Crystal & Symmetry & Theory & Computed band gap [eV] \\
\hline
monoclinic MoMnSe$_{4}$ & Cm, monoclinic & HSE06 & 0.18 \\